UNiGe (Pnma)
functional: r2SCAN meta-GGA
nearest neighbours (Ni–Ge): 2.44 Å
nearest neighbours (U–Ni): 2.86 Å

NiIr2 (Immm)
functional: r2SCAN meta-GGA
nearest neighbours (Ir–Ir): 2.59 Å
nearest neighbours (Ni–Ir): 2.63 Å